DFT results

We ran r2SCAN+rVV10 with HSE06 band edges on the point defect F$_{i}$ in F$_{2}$OPt (Pca2$_{1}$, #29) (in equilibrium with the host's decomposition products) and found that its formation energy at the VBM for charge state +1 is 2.58 eV, its formation energy at the VBM for charge state 0 is 3.13 eV and its formation energy at the VBM for charge state -1 is 5.20 eV.
When the point defect O$_{i}$ in lead uranate (Pbcm, #57) (growth conditions giving the lowest defect formation energy) is calculated with r2SCAN with HSE06 band edges (remark: further charges may be stable), the formation energy at the VBM for charge state 0 is 1.77 eV, the formation energy at the VBM for charge state -1 is 3.57 eV and the formation energy at the VBM for charge state -2 is 4.89 eV.
When Mg on Li's site in Rb2Li14Pb3O14 (Immm) (site 4g at 0 0.34 0, in the growth that favours it most) is calculated with r2SCAN with HSE06 band edges (remark: further charges may be stable), the formation energy at the VBM for charge state +1 is -1.18 eV.
We ran r2SCAN+rVV10 with HSE06 band edges on the point defect Te$_{Se}$ in AgInSeTe (Cc, #9) (growth conditions giving the lowest defect formation energy) and found that its formation energy at the VBM for charge state 0 is 0.03 eV.
When the point defect F$_{S}$ in lapieite (CuNiS$_{3}$Sb) (Wyckoff position 4a at (0.21, 0.13, 0.91), chemical potentials most favourable to the defect) is calculated with r2SCAN with HSE06 band edges, the formation energy at the VBM for charge state +1 is 0.50 eV, the formation energy at the VBM for charge state 0 is 1.24 eV and the formation energy at the VBM for charge state -1 is 2.42 eV.
When the point defect Si$_{Al}$ in Al$_{2}$GaSb$_{3}$ (Cc, #9) (Wyckoff position 4a at (-0.0, 0.25, 0.5), chemical potentials most favourable to the defect) is calculated with r2SCAN+rVV10 with HSE06 band edges, the formation energy at the VBM for charge state +1 is 0.12 eV, the formation energy at the VBM for charge state 0 is 1.61 eV, the formation energy at the VBM for charge state -1 is 2.83 eV and the formation energy at the VBM for charge state -2 is 4.84 eV.
When the point defect Ni$_{Ga}$ in Bi$_{25}$GaO$_{39}$ (P1, #1) (growth conditions giving the lowest defect formation energy) is calculated with r2SCAN with HSE06 band edges, the formation energy at the VBM for charge state -3 is 9.24 eV.
We ran r2SCAN with HSE06 band edges on C on Sb's site in marcasite-type RuSb2 (Pnnm) (in the growth that favours it most) (remark: further charges may be stable) and found that its formation energy at the VBM for charge state +3 is 3.73 eV, its formation energy at the VBM for charge state +2 is 3.27 eV, its formation energy at the VBM for charge state +1 is 2.92 eV and its formation energy at the VBM for charge state -1 is 4.07 eV.
When the point defect V$_{Bi}$ in dibismuth trimolybdenum dodecaoxide (P2$_{1}$/c, #14) (Wyckoff site 4e at 0.09, 0.13, 0.42, growth conditions giving the lowest defect formation energy) is calculated with r2SCAN with HSE06 band edges (remark: further charges may be stable), the formation energy at the VBM for charge state +3 is 2.67 eV, the formation energy at the VBM for charge state +2 is 2.83 eV, the formation energy at the VBM for charge state +1 is 3.58 eV, the formation energy at the VBM for charge state 0 is 4.78 eV, the formation energy at the VBM for charge state -1 is 6.28 eV and the formation energy at the VBM for charge state -3 is 8.05 eV.
We ran r2SCAN with HSE06 band edges on the point defect O$_{i}$ in O$_{8}$P$_{2}$SrZr (P$\bar{1}$, #2) (growth conditions giving the lowest defect formation energy) and found that its formation energy at the VBM for charge state +1 is 1.42 eV, its formation energy at the VBM for charge state 0 is 3.07 eV, its formation energy at the VBM for charge state -1 is 6.58 eV and its formation energy at the VBM for charge state -2 is 9.58 eV.
We ran r2SCAN+rVV10 with HSE06 band edges on the point defect Se$_{Ge}$ in Ge$_{3}$S$_{2}$Se (P2$_{1}$/m, #11) (Wyckoff site 2e at 0.34, 0.25, 0.83, growth conditions giving the lowest defect formation energy) (remark: further charges may be stable) and found that its formation energy at the VBM for charge state 0 is 1.68 eV and its formation energy at the VBM for charge state -2 is 2.16 eV.
We ran r2SCAN with HSE06 band edges on interstitial Ge in Ca2GeO4 (Pnma) (in the growth that favours it most) (remark: further charges may be stable) and found that its formation energy at the VBM for charge state +4 is -6.37 eV, its formation energy at the VBM for charge state +3 is -4.61 eV, its formation energy at the VBM for charge state +2 is -2.88 eV and its formation energy at the VBM for charge state 0 is 4.27 eV.
We ran r2SCAN+rVV10 with HSE06 band edges on Al on Zn's site in CdZnTe2 (Cm) (site 2a at 0.75 0 0.25, in the growth that favours it most) and found that its formation energy at the VBM for charge state +1 is -0.89 eV, its formation energy at the VBM for charge state 0 is 0.93 eV and its formation energy at the VBM for charge state -1 is 3.22 eV.
When Si on Al's site in BaAl2Ge2O8 (C2/c) (site 8f at 0.08 0.13 0.53, in the growth that favours it most) is calculated with r2SCAN with HSE06 band edges, the formation energy at the VBM for charge state +1 is -3.29 eV and the formation energy at the VBM for charge state -1 is 7.19 eV.
We ran r2SCAN with HSE06 band edges on the point defect F$_{O}$ in δ-bismuth triborate (Wyckoff position 4a at (0.21, 0.31, 0.54), chemical potentials most favourable to the defect) (remark: further charges may be stable) and found that its formation energy at the VBM for charge state +1 is -2.53 eV and its formation energy at the VBM for charge state 0 is 1.66 eV.
We ran r2SCAN with HSE06 band edges on the point defect Li$_{Mg}$ in MgS$_{3}$Zn$_{2}$ (Imm2, #44) (growth conditions giving the lowest defect formation energy) (remark: further charges may be stable) and found that its formation energy at the VBM for charge state +1 is 1.38 eV, its formation energy at the VBM for charge state 0 is 1.14 eV and its formation energy at the VBM for charge state -1 is 1.75 eV.
We ran r2SCAN with HSE06 band edges on Al on Mg's site in BaSr2MgSi2O8 (P-3m1) (in the growth that favours it most) (remark: further charges may be stable) and found that its formation energy at the VBM for charge state +1 is -3.45 eV and its formation energy at the VBM for charge state -1 is 9.58 eV.
We ran r2SCAN with HSE06 band edges on the point defect Ti$_{Ta}$ in M'-yttrium tantalate (P2/c, #13) (growth conditions giving the lowest defect formation energy) (remark: further charges may be stable) and found that its formation energy at the VBM for charge state +1 is 0.65 eV, its formation energy at the VBM for charge state 0 is 1.65 eV, its formation energy at the VBM for charge state -1 is 2.68 eV and its formation energy at the VBM for charge state -2 is 7.99 eV.
We ran r2SCAN+rVV10 with HSE06 band edges on the point defect H$_{i}$ in Ba$_{5}$Sb$_{4}$ (Cmce, #64) (growth conditions giving the lowest defect formation energy) and found that its formation energy at the VBM for charge state +1 is 0.79 eV, its formation energy at the VBM for charge state 0 is 1.15 eV and its formation energy at the VBM for charge state -1 is 1.75 eV.
We ran r2SCAN with HSE06 band edges on the point defect V$_{Be}$ in BeP$_{4}$Si$_{2}$Zn (I$\bar{4}$, #82) (growth conditions giving the lowest defect formation energy) (remark: further charges may be stable) and found that its formation energy at the VBM for charge state +2 is 1.71 eV, its formation energy at the VBM for charge state +1 is 2.43 eV, its formation energy at the VBM for charge state 0 is 2.87 eV, its formation energy at the VBM for charge state -1 is 3.19 eV and its formation energy at the VBM for charge state -2 is 3.87 eV.
We ran r2SCAN with HSE06 band edges on the point defect Cl$_{Se}$ in Mo$_{2}$RuSe$_{4}$ (P$\bar{1}$, #2) (most favourable growth environment for this defect, position 2i, (x, y, z) = (0.28, 0.79, 0.78)) and found that its formation energy at the VBM for charge state +1 is 0.04 eV and its formation energy at the VBM for charge state 0 is 0.92 eV.
We ran r2SCAN with HSE06 band edges on the point defect Mn$_{Zn}$ in ordered ZnSe$_{0.25}$S$_{0.75}$ (P$\bar{4}$3m, #215) (growth conditions giving the lowest defect formation energy) and found that its formation energy at the VBM for charge state -1 is 3.94 eV.
We ran r2SCAN+rVV10 with HSE06 band edges on the point defect As$_{S}$ in Al$_{4}$P$_{6}$S$_{18}$ (C2, #5) (Wyckoff position 4c at (0.08, 0.18, 0.23), growth conditions giving the defect its lowest formation energy) and found that its formation energy at the VBM for charge state +1 is 0.53 eV, its formation energy at the VBM for charge state 0 is 1.64 eV and its formation energy at the VBM for charge state -1 is 2.92 eV.
We ran r2SCAN+rVV10 with HSE06 band edges on the point defect V$_{Se}$ in ordered GeSe$_{0.25}$S$_{0.75}$ (P$\bar{1}$, #2) (growth conditions giving the lowest defect formation energy) (remark: further charges may be stable) and found that its formation energy at the VBM for charge state +2 is 0.89 eV, its formation energy at the VBM for charge state +1 is 1.40 eV, its formation energy at the VBM for charge state 0 is 1.75 eV, its formation energy at the VBM for charge state -1 is 2.80 eV and its formation energy at the VBM for charge state -2 is 3.88 eV.
We ran r2SCAN with HSE06 band edges on the point defect O$_{i}$ in AgI$_{3}$O$_{8}$ (Pnc2, #30) (in equilibrium with the host's decomposition products) and found that its formation energy at the VBM for charge state +1 is 0.30 eV, its formation energy at the VBM for charge state -1 is 2.37 eV and its formation energy at the VBM for charge state -2 is 3.93 eV.
When Ba vacancy in BaTi2O5 (Pnma) (in the growth that favours it most) is calculated with r2SCAN with HSE06 band edges, the formation energy at the VBM for charge state +4 is -0.35 eV, the formation energy at the VBM for charge state +3 is -0.15 eV, the formation energy at the VBM for charge state +2 is 0.86 eV, the formation energy at the VBM for charge state +1 is 2.33 eV and the formation energy at the VBM for charge state -2 is 6.83 eV.
When interstitial Li in α-V2O5 (Pmmn) (in the growth that favours it most) is calculated with r2SCAN+rVV10 with HSE06 band edges (remark: further charges may be stable), the formation energy at the VBM for charge state +1 is -2.23 eV and the formation energy at the VBM for charge state 0 is 0.62 eV.
We ran r2SCAN with HSE06 band edges on Ca on Mg's site in CaMg2As2 (P-3m1) (in the growth that favours it most) and found that its formation energy at the VBM for charge state 0 is 0.48 eV.
We ran r2SCAN with HSE06 band edges on Si on P's site in CdP4 (P21/c) (site 4e at 0.4 0.6 0.1, in the growth that favours it most) and found that its formation energy at the VBM for charge state 0 is 0.94 eV and its formation energy at the VBM for charge state -1 is 0.95 eV.
We ran r2SCAN with HSE06 band edges on Cd on Ga's site in zinc-blende GaAs (F-43m) (in the growth that favours it most) and found that its formation energy at the VBM for charge state 0 is 0.98 eV and its formation energy at the VBM for charge state -1 is 1.01 eV.
We ran r2SCAN with HSE06 band edges on the point defect O$_{i}$ in tellurium trioxide (R$\bar{3}$c, #167) (in equilibrium with the host's decomposition products) and found that its formation energy at the VBM for charge state +1 is 1.32 eV and its formation energy at the VBM for charge state 0 is 3.87 eV.
We ran r2SCAN with HSE06 band edges on the point defect V$_{Rb}$ in O$_{12}$P$_{4}$RbTm (P2$_{1}$/c, #14) (growth conditions giving the lowest defect formation energy) (remark: further charges may be stable) and found that its formation energy at the VBM for charge state 0 is 1.25 eV and its formation energy at the VBM for charge state -1 is 2.99 eV.